Q: What does r2SCAN+U+rVV10 give for MoSe6ICl6 (space group P-1, triclinic)?
A: The dNN(Se–Se) is 2.30 Å, the first-neighbor distance r(Mo–Cl) is 2.34 Å and the first-neighbor distance r(Se–I) is 2.76 Å.

Task: estimate the r²SCAN result for Nb2Pt9Ag (space group P4/mmm).
Answer: first-neighbor distance r(Nb–Pt) 2.68 Å, dNN(Pt–Pt) 2.77 Å and first-neighbor distance r(Pt–Ag) 2.82 Å